Simulation summary

* orthorhombic In2S3 in Pbam: r²SCAN+D3(BJ) cell volume (Z = 4) 479.0 Å³, volume per atom 23.95 Å³
* tetragonal Y3RhZn2 in P4/mmm: hybrid DFT (HSE06) unit cell volume (Z = 1) 132.0 Å³, volume per atom 22.01 Å³
* pyrite CoS2: DFT (PBE) conventional cell volume (Z = 4) 165.6 Å³
* ScPdIn2 in I4/mmm: DFT (r2SCAN) conventional cell volume (16 atoms) 323.2 Å³
* orthorhombic Sr2InAlO5 in Cmc21: DFT (r2SCAN) volume of the unit cell 496.1 Å³, number of atoms in the cell 36
* PbZn5S3Se3 in P3m1: DFT (PBE) unit cell volume 287.9 Å³, number of formula units Z 1
* PdS in P42/mmc: PET-OMAD-S (machine-learned potential) conventional cell volume 73.40 Å³, number of formula units Z 2, volume per atom 18.35 Å³
* tetragonal La2Ag4MgTl in P4/mmm: PET-MAD-S 1.6 (machine-learned potential) conventional cell volume 190.2 Å³, number of atoms in the cell 8
* monoclinic InGa2AsSb2 in Cm: DFT (PBEsol) unit cell volume 339.8 Å³, number of atoms in the cell 12
* tetragonal TaMnRu6 in P4/mmm: MACE-MPA-0 (machine-learned potential) unit cell volume 115.4 Å³, number of formula units Z 1
* orthorhombic Li5PSe4F2 in Amm2: DFT (r2SCAN) unit cell volume (24 atoms) 442.1 Å³, volume per atom 18.42 Å³
* Li6O2ClBr in P4/mmm: DFT (LDA) unit cell volume 114.7 Å³, number of atoms in the cell 10
* CsSrI3 in Cmcm: DFT (r2SCAN) unit-cell volume (Z = 4) 970.6 Å³
* VNbO5 in P2/m: PET-OMat-S (machine-learned potential) volume of the conventional unit cell 235.4 Å³, number of atoms in the cell 14, volume per atom 16.82 Å³
* trigonal Ba3RuFe2Se9 in P-3m1: DFT (PBEsol) volume of the unit cell 352.8 Å³, number of atoms in the cell 15
* monoclinic Cu2V2Se3S3 in Pm: r²SCAN+D3(BJ) cell volume 177.6 Å³, number of formula units Z 1
* orthorhombic C8H4F3NO3 in Pnma: r²SCAN+rVV10 volume of the conventional unit cell (76 atoms) 787.4 Å³, volume per atom 10.36 Å³
* rhombohedral LaSeBr in R-3m: HSEsol unit-cell volume (hexagonal axes) 605.7 Å³, number of formula units Z 6
* NbAl in P4/nmm: DFT (r2SCAN) volume of the unit cell 69.14 Å³, number of formula units Z 2, volume per atom 17.28 Å³
* Y3Rh2Cu in P-3m1: DFT (r2SCAN) unit-cell volume 242.4 Å³, number of atoms in the cell 12, volume per atom 20.20 Å³
* orthorhombic ZrTiSi2 in Pmmm: DFT (r2SCAN) conventional cell volume 64.77 Å³, number of formula units Z 1
* Sn2NF in Pmn21: optB88-vdW unit cell volume 158.5 Å³, number of formula units Z 2
* PbC2N2S2 in C2/c: PET-OMAD-S (machine-learned potential) cell volume (28 atoms) 516.5 Å³
* ThCr2Si2-type BaPd2As2: BEEF-vdW unit-cell volume (Z = 2) 221.1 Å³, volume per atom 22.11 Å³